[r²SCAN+rVV10] ZnMnTeSe in R3m (remark: without LO-TO splitting): top optical phonon = 214 cm-1
[HSE06+D3] GeSe₂ in P-3m1, #164: volume = 21.5 Å³/atom
[r2SCAN meta-GGA] AlRu₄Ta₃ in P4/mmm, #123: log moment slope with log volume = 1.77, hydrostatic bulk modulus = 252 GPa
[the study of doping limits (r²SCAN, against HSE06's band edges)] Sr5CaO6 in C2/m: n-type doping limit below the conduction-band bottom = -0.20 eV, p-type doping limit above the valence-band top = 0.20 eV, lower doping limit = -0.20 eV
[r2SCAN meta-GGA] LiMg4V3O12 in I-42d: energy of formation = -2.80 eV/atom
[r2SCAN meta-GGA] CaHfNi4Si4 in P4/mmm: interband ε2 (3 eV) = 9.3, interband ε2 (5 eV) = 8.2
[r2SCAN meta-GGA] RhSnTe in P21/c: electronic permittivity = 24.7, ionic permittivity = 7.53, refractive index = 4.97, birefringence = 0.680, reflectance below the gap = 0.442, electronic polarisability = 14.4 Å³ per formula unit
[r2SCAN meta-GGA] NbSe₄Y in I4₁/a, #88: lowest optical phonon at the zone centre (negative if imaginary) = 35.01 cm⁻¹
[HSE06 hybrid DFT] CdPb3S2Se2 in Pmm2 (remark: doubtful): hole mass (harmonic mean over directions) = 0.123 m_e
[r2SCAN meta-GGA] rocksalt NZr in Fm-3m, #225, migration of the Si(Zr)–Va(Zr) pair (remark: The lowest form has the vacancy as far from the guest as the definition allows, so they may repel, and be kept together only by the definition): migration barrier (in all three dimensions) = 2.71 eV, top of the highest hop in which the guest moves = 0.96 eV
[r2SCAN meta-GGA] AmS₃U in Pnma, #62: net moment = 1.80 μB/atom
[r²SCAN+D4] Al₃AsGaN₃ in Pm, #6: density of states within about 0.2 eV of the Fermi level = 0.043 states/eV per atom